According to r2SCAN, trigonal Re4Al7Ge (space group P3_212, #153) has a unit cell volume (36 atoms) of 514.4 Å³.
At the r²SCAN+rVV10 level, monoclinic C11H15ClN4 (space group P2_1, #4) shows a unit cell volume (62 atoms) of 589.0 Å³.
According to r2SCAN, tetragonal indium (In) (space group I4/mmm, #139) (remark: doubtful) has a unit cell volume of 53.18 Å³ and a number of atoms in the cell of 2.
At the r²SCAN+U level, orthorhombic CuCrO3 (space group Pnma, #62) shows a unit cell volume of 184.6 Å³, a number of formula units Z of 4 and a volume per atom of 9.230 Å³.
At the PET-OMat-S (machine-learned potential) level, tetragonal LiLaV2O7 (space group I-4m2, #119) shows a unit cell volume (22 atoms) of 269.0 Å³.
At the PBEsol level, orthorhombic TaVO5 (space group Cmmm, #65) shows a unit cell volume (Z = 4) of 478.8 Å³.
At the r2SCAN level, orthorhombic LaNiIn4 (space group Cmcm, #63) shows a unit cell volume (24 atoms) of 551.5 Å³.
According to r²SCAN+rVV10, orthorhombic LaLuTe3 (space group Fddd, #70) has a unit cell volume of 2882 Å³, a number of atoms in the cell of 80 and a volume per atom of 36.03 Å³.
At the PBEsol level, CdHgSSe (space group Pmm2) shows a unit cell volume of 107.4 Å³ and a number of formula units Z of 1.
According to PBE, orthorhombic Sr2Cu3InO7 (space group Pmmm, #47) has a unit cell volume (13 atoms) of 164.5 Å³ and a volume per atom of 12.66 Å³.
At the r2SCAN level, tetragonal ScRh2NiB (space group P4/mmm, #123) shows a unit cell volume (Z = 1) of 65.04 Å³.
At the GFN1-xTB (tight binding) level, monoclinic ordered W0.5Mo0.5SSe (space group Cm, #8) (remark: doubtful: it relaxed to a cell whose proportions differ from the given one's by over 8%) shows a unit cell volume (24 atoms) of 433.9 Å³.